DFT results

[r2SCAN+rVV10 with HSE06 band edges] tetragonal BiOCl [P4/nmm], interstitial Cl: ε(+/-) − E_v = 1.88 eV, E_c − ε(+/-) = 1.70 eV
[HSE] monoclinic HfO2 [P21/c, No. 14], complex formed by Ba replacing Hf and Ta replacing Hf: ε(-/2-) − E_v = 4.97 eV, E_c − ε(-/2-) = 0.71 eV, ε(2-/3-) − E_v = 5.62 eV, E_c − ε(2-/3-) = 0.07 eV
[HSE] rock-salt MgO, interstitial Pt (remark: further charges may be stable): ε(4+/2+) − E_v = 0.56 eV, E_c − ε(4+/2+) = 5.98 eV, ε(2+/+) − E_v = 2.49 eV, E_c − ε(2+/+) = 4.05 eV, ε(+/0) − E_v = 2.71 eV, donor ionization energy (+/0) = 3.83 eV
[HSE] MgZnSe2 [P3m1], Zn vacancy (remark: further charges may be stable): ε(2+/0) − E_v = 0.73 eV, E_c − ε(2+/0) = 2.05 eV, ε(0/2-) − E_v = 1.12 eV, E_c − ε(0/2-) = 1.65 eV